Simulation summary

Q: What does r²SCAN+D3(BJ) give for neutral P$_\text{Ga}$ (site 3 of 3) in Ga$_3$Al$_5$N$_7$P (P3m1) (48-atom simulation cell, with respect to the elemental phases)?
A: The defect formation enthalpy ΔH$_f$ is 3.63 eV.

Task: estimate the r²SCAN+rVV10 result for neutral V$_\text{Ba}$ in barium triselenide (P-42$_1$m) (barium-rich environment).
Answer: defect formation enthalpy ΔH$_f$ 6.94 eV